Simulation summary

LiP2VS6 (P2/c, monoclinic) by r2SCAN+D3(BJ) (remark: not the ground state) -> ⟨d⟩ from the Li site to its 6 NNs 2.640 angstrom